Q: What does DFT-r2SCAN give for ThSbSe (P4/nmm)?
A: The volume is 27 Å³/atom.

Q: What does r²SCAN+rVV10 give for orthorhombic CsNaP2Pd (Cmcm, orthorhombic)?
A: The volume is 27 Å³/atom.